When SrO (100) on top of AlAs (100) is calculated with r2SCAN+rVV10, the interfacial work of separation is 1.31 J m-2, the smallest cross-interface atomic separation is 1.78 Å and the interface dipole is -3.70 eV.

We ran MACE-MPA-0 (machine-learned potential) on CaCdCu in P4/nmm and found that its shear modulus (VRH average) is 16.81 GPa, its Hill-averaged Young's modulus is 44.13 GPa, its elastic stiffness constant C11 is 52.47 GPa, its elastic stiffness constant C12 is 30.13 GPa, its elastic stiffness constant C13 is 33.37 GPa and its elastic stiffness constant C33 is 55.57 GPa.

When Ca16Sn15AsO48 in P-1 is calculated with r2SCAN, the ρ is 5.50 g/cc, the energy relative to the most stable decomposition products is 28 meV atom⁻¹ and the cohesive energy per atom is 5.23 eV/atom.

We ran r2SCAN on La2MgZn6 in P-3m1 and found that its heat of formation is -0.28 eV/atom.